DFT results

| Compound | Space group | Theory | Energy of formation [eV per atom] |
|---|---|---|---|
| Ca₂Cl₂Se | R-3m, no. 166 | r2SCAN+rVV10 | -2.60 |
| Al₂CuNi₂Pd | Amm2, no. 38 | r2SCAN+rVV10 | -0.44 |
| CrMn2ZnN | P4/mmm | r2SCAN | -0.35 |
| Cl₆Hg₂KLi | R-3, no. 148 | r2SCAN+rVV10 | -1.37 |